Calculated properties

RuMg2Sc3 [P4/mmm, tetragonal] was studied in r2SCAN, where its computed E_gap equals 0.00 eV.

SnPt4Ge3Te4 [R3, rhombohedral] was studied in HSE06, where its computed E_gap equals 0.40 eV.